strontium zinc arsenide (SrZn2As2) (P-3m1, trigonal), element: Sr; r2SCAN, harmonic, at constant volume; harmonic vibrational heat capacity at 298 K calculated with r2SCAN: 119.5 J/(mol K)
LaLiO4Si (I-4, tetragonal); r2SCAN, harmonic, at constant volume; harmonic vibrational heat capacity at 298 K calculated with r2SCAN: 120.4 J/(mol K)